{"formula": "Zn3Fe2GeS8", "sg": "Pc", "xc": "r2SCAN", "total magnetic moment per formula unit [μB]": 0.00}
{"formula": "Ba₂CrS₂Br₂", "sg": "I4/mmm", "xc": "r²SCAN+rVV10", "total magnetic moment per formula unit [μB]": 0.00}
{"formula": "MnWIr₆", "sg": "P6̄m2", "xc": "PBEsol", "remark": "not the ground state", "total magnetic moment per formula unit [μB]": 2.28}
{"formula": "Cr2GeC MAX phase", "sg": "P63/mmc", "xc": "r²SCAN+D4", "total magnetic moment per formula unit [μB]": 0.49}
{"formula": "BaGaPbH", "sg": "P3m1", "xc": "r²SCAN+rVV10", "total magnetic moment per formula unit [μB]": 0.00}
{"formula": "YNiFeO₄", "sg": "P1̄", "xc": "PBE+U", "total magnetic moment per formula unit [μB]": 0.00}
{"formula": "VRu₄Ge₃", "sg": "I4/mmm", "xc": "r²SCAN+D3(BJ)-ATM", "remark": "other calculations of this phase find no net moment", "total magnetic moment per formula unit [μB]": 0.94}
{"formula": "BaHS(BH₄)", "sg": "Cm", "xc": "r²SCAN+rVV10", "total magnetic moment per formula unit [μB]": 0.00}
{"formula": "scheelite-type strontium chromate", "xc": "r²SCAN+U", "total magnetic moment per formula unit [μB]": 0.00}
{"formula": "Li₂MgGa", "sg": "F4̄3m", "xc": "r2SCAN", "total magnetic moment per formula unit [μB]": 0.00}
{"formula": "K₃Ag₂", "sg": "C2/c", "xc": "revTPSS", "total magnetic moment per formula unit [μB]": 0.00}
{"formula": "Cs₃MoO₄", "sg": "Pnma", "xc": "r²SCAN+U", "remark": "the magnetic order is undecided", "total magnetic moment per formula unit [μB]": 1.00}
{"formula": "Cs₂RhH₅", "sg": "P4/mmm", "xc": "r2SCAN", "total magnetic moment per formula unit [μB]": 0.00}
{"formula": "Mg₂CrN₃", "sg": "C2/c", "xc": "r2SCAN", "remark": "another spin order may be lower", "total magnetic moment per formula unit [μB]": 1.00}
{"formula": "Eu₉MgB₂₀O₄₁S₂", "sg": "P6₃/m", "xc": "BLYP", "total magnetic moment per formula unit [μB]": 57.00}
{"formula": "RbBe₂VF₈", "sg": "R3̄", "xc": "r²SCAN+U", "total magnetic moment per formula unit [μB]": 2.00}
{"formula": "TaBF₈", "sg": "C2/m", "xc": "r²SCAN+rVV10", "total magnetic moment per formula unit [μB]": 0.00}
{"formula": "TaFe₂", "sg": "Fd3̄m", "xc": "r2SCAN", "total magnetic moment per formula unit [μB]": 4.16}
{"formula": "IrBe₃", "sg": "P6₃/mmc", "xc": "r2SCAN", "total magnetic moment per formula unit [μB]": 0.00}
{"formula": "spinel cadmium cobaltite", "xc": "r²SCAN+U", "total magnetic moment per formula unit [μB]": 0.00}
{"formula": "Ag₆PdF₁₂", "sg": "R3̄", "xc": "r2SCAN", "total magnetic moment per formula unit [μB]": 2.00}
{"formula": "SrPbCl₂F₂", "sg": "P4mm", "xc": "HSEsol", "total magnetic moment per formula unit [μB]": 0.00}
{"formula": "La6Ga2Bi", "sg": "Immm", "xc": "r2SCAN", "total magnetic moment per formula unit [μB]": 3.02}
{"formula": "Fe₃GeC", "sg": "C2/c", "xc": "r2SCAN", "total magnetic moment per formula unit [μB]": 0.00}